First-principles data

When U2AsPS2 (space group P4/nmm) (2 + 2 superlattice) is calculated with PET-OMat-S (machine-learned potential), the ΔHf is -1.16 eV per atom. We ran r2SCAN meta-GGA on neodymium nickel silicide (NdNi2Si2) (space group I4/mmm) and found that its ΔHf is -0.82 eV per atom.